Computed values

RbInS2 (I4/mcm) by DFT-r2SCAN -> total magnetic moment 0.00 μB per formula unit
CrB-type ScSi (Cmcm) by DFT-PBEsol -> total spin moment per formula unit 0.00 μB
gold indium oxide AuInO2 (No. 166) by r2SCAN+rVV10 -> total magnetic moment 0.00 μB per formula unit
sodium magnesium vanadium oxide NaMgVO4 (No. 63) by PBE+U -> net moment 0.00 μB/formula unit
tantalum iron carbide TaFeC (No. 129) by DFT-r2SCAN -> total magnetic moment 0.00 μB per formula unit
sodium palladium tin oxide NaPdSnO4 (No. 74) by DFT-r2SCAN -> magnetic moment 0.00 μB/formula unit
D019 WCo3 (No. 194) by LDA (VWN) (remark: other calculations of this phase find no net moment) -> net moment per formula unit 0.61 μB
Mg-Pd compound MgPd2 (No. 62) by DFT-r2SCAN -> magnetic moment 0.00 μB/formula unit
CaLa3P2Te2 (No. 166) by DFT-r2SCAN -> magnetic moment per formula unit 0.00 μB
Ti-Co-Ag compound Ti2Co2Ag (No. 71) by DFT-PBEsol (remark: another spin order may be lower) -> magnetic moment per formula unit 0.56 μB
CuCr2S4 (P21/c) by DFT-PBE -> total magnetic moment 5.11 μB per formula unit
GdB2O4(OH) (No. 14) by DFT-r2SCAN -> magnetic moment 0.00 μB per formula unit